Compound  Symmetry  System  Functional  Remark  Result  observed
AuPt9Rh2  P4/mmm, No. 123  -  r²SCAN  -  magnitude of the Rh spin magnetic moment with spin-orbit coupling 0.77 μ_B; net spin magnetisation including spin-orbit coupling 3.89 μB per formula unit  -
LuBaB2O6  R-3, No. 148  -  OFR2  -  formation enthalpy -2.76 eV atom⁻¹  -
Ti6C5  C2/m, No. 12  -  r²SCAN  -  ⟨ε_2^inter⟩ (800–2500 nm) 21  -
Zr4Ge2CN  P-3m1, No. 164  -  r²SCAN  -  plasma energy 4.98 eV; root-mean-square Fermi velocity 6.35 ×10⁵ m/s; λ × ρ_0 13.2 ×10⁻¹⁶ Ω m²; ω_p,min 3.63 eV; maximum plasma energy ħω_p 5.53 eV; ρ_0λ along the best axis 11.0 ×10⁻¹⁶ Ω m²  -
oxovanadium(IV) hydroxide  C2/c, No. 15  -  r2SCAN+U+rVV10  -  energy above the convex hull 0.0 meV per atom; theoretical density 3.35 g/cm3  density 3.24 g/cm³ (duttonite, calculated from X-ray cell)
magnesium orthotellurate  R-3, No. 148  vacant O site (VO), 18f site at (0.03, 0.2, 0.4)  HSE06  further charges may be stable  (2+/+) CTL above the VBM 2.35 eV; (2+/+) CTL below the CBM 2.75 eV; (+/0) CTL above the VBM 2.51 eV; donor ionization energy (+/0) 2.59 eV  -
InGaSn2S5  Cmc21  -  r2SCAN+rVV10  -  atomic volume 22.8 Å³/atom  -
(010)-oriented sodium monouranate surface  Pbam, No. 55  NaO termination above O, from the bulk band edges  r²SCAN  -  surface electron affinity 3.12 eV  -
A15 Nb3Au(110) on cubic Rb3AuO(110)  -  -  r2SCAN+rVV10  this method failed a lab check: work of separation  W_sep 2.00 J/m²  -
HfZrO4  P-1  -  r2SCAN shifted to the HSE06 gap  -  direct-transition absorption onset at α = 1 × 10⁴ cm⁻¹ 5.46 eV; calculated onset energy in excess of the band gap E_g 0.08 eV; direct-transition absorption onset at α = 10 × 10⁴ cm⁻¹ 6.23 eV; direct absorption coefficient at 589 nm 0.00 per μm; η_max of an ideal 0.5 μm thick solar cell (direct transitions only) 0.0 %  -
Ru2MnZr  P4/mmm, No. 123  -  r²SCAN  -  bulk modulus B 191 GPa  -
La2Sr4Sb3O2  I4/mmm, No. 139  -  r2SCAN+rVV10  -  interband ε_2 at 3 eV 7.0; interband ε_2 at 5 eV 7.5  -
zirconium triselenide  P21/m, No. 11  Sb-for-Se substitution (SbSe), atomic position 2e: 0.61, 0.25, 0.83  r2SCAN+rVV10 with HSE06 band edges  -  (3+/2+) CTL above the VBM 0.03 eV; (3+/2+) CTL below the CBM 1.02 eV; (2+/+) CTL above the VBM 0.14 eV; (2+/+) CTL below the CBM 0.90 eV; (+/0) CTL above the VBM 0.29 eV; donor ionization energy (+/0) 0.75 eV  -
Li3NiB2O6  P-1, No. 2  -  r2SCAN+U  -  conduction-band effective mass 44.00 m_e  -
Ga2In2Ag7  C2/m, No. 12  -  r²SCAN  -  Ag–Ga nearest-neighbor distance 2.68 Å; Ag–Ag nearest-neighbor distance 2.77 Å; Ag–In nearest-neighbor distance 2.90 Å  -
(0001)-oriented tin dibromide surface  P63/m, No. 176  8.8 Å thick film  r²SCAN  -  surface energy 0.11 J/m²  -
Sn2RuNiTa2  I-42d, No. 122  p-type transport  HSE06 + SOC  -  Seebeck coefficient (1e+18 cm⁻³ doping, 600 K) 574 μV K⁻¹; Seebeck coefficient (1e+19 cm⁻³ doping, 600 K) 416 μV K⁻¹; Seebeck coefficient (1e+20 cm⁻³ doping, 600 K) 250 μV K⁻¹; Seebeck coefficient (1e+21 cm⁻³ doping, 600 K) 151 μV K⁻¹  -
HgBeS2  Pmc21, No. 26  -  LDA  -  atomic volume 18.4 Å³/atom  -
Zn8La2Ca  Immm, No. 71  -  r²SCAN  -  per-atom electron population of the occupied La(5d) states 3.1; lanthanum 5d band centre (filled states only, Fermi level at zero) -1.83 eV; per-atom electron population of the occupied La(4f) states 0.2; lanthanum 4f band centre (filled states only, Fermi level at zero) -1.28 eV; per-atom electron population of the occupied Zn(3d) states 10; zinc 3d band centre (filled states only, Fermi level at zero) -7.34 eV  -
melt-quenched amorphous BN (atomic ratio B:N = 59:41, ρ = 2.877 g/cm³)  -  -  r2SCAN with HSE06's shift  a learned potential made the glass; this method failed a lab check: refractive index  refractive index (633 nm) 2.685  -
BaZn3  P63/mmc  -  r²SCAN  -  reflectance at 450 nm 61 %; reflectance at 550 nm 57 %; reflectance at 633 nm 50 %; reflectance at 650 nm 54 %  -
BaZn2GaAl  I4mm  -  r²SCAN  -  modulus of elasticity in shear 34.0 GPa; Young modulus 84.0 GPa; ν 0.24; theoretical density 5.43 g/cm3; bulk modulus 52.8 GPa; A_U 0.40  -
InZnTi  P63/mmc, No. 194  -  MACE-MPA-0 (machine-learned potential)  -  frequency of the lowest Γ-point optical mode (negative values denote imaginary frequencies) 48.12 cm^-1  -
CeVO4  I41/amd  -  r2SCAN+U  -  bulk-to-shear modulus ratio 3.05; speed of longitudinal sound waves 5.86 km/s; sound velocity v_T (shear mode) 2.80 km/s; average sound velocity 3.15 km/s; Debye temperature (Θ_D) 382 K; κ_min 1.1 W/(m K)  -